We ran PBEsol+DMFT on FeCu2Al4 (R-3m) and found that its Sommerfeld coefficient γ is 7.007 mJ/(mol K²).

We ran r2SCAN, harmonic, at constant volume on Y5Al2O2 (Imma) and found that its C_v (r2SCAN, harmonic, T = 298 K) is 203.4 J/(mol K).

When AgZn (Cm) is calculated with r2SCAN meta-GGA, the energy above the ground-state hull is 12 meV/atom, the cohesive energy per atom is 2.21 eV/atom, the total density of states (TDOS) at E_F is 0.22 per eV per atom, the γ_band is 1.04 mJ/(mol K²) and the ρ_calc is 9.25 g/cm³.

When CsVS2 (C2/c) (-1% [010] uniaxial strain) is calculated with PBEsol+DMFT, the Sommerfeld coefficient γ is 30.056 mJ/(mol K²).